Calculated properties

Task: estimate the PBEsol result for orthorhombic HfNb2CN2 (Immm).
Answer: volume of the unit cell 132.1 Å³, number of formula units Z 2 and volume per atom 11.01 Å³